Simulation summary

According to PBEsol, orthorhombic intermetallic VSn₂ (Fddd) has a cell volume V of 942.7 Å³, a number of formula units Z of 16 and a volume per atom of 19.64 Å³.

At the r2SCAN level, trigonal B1 Ga2 In3 Sb6 (P3m1) shows a cell volume (Z = 1) of 363.3 Å³.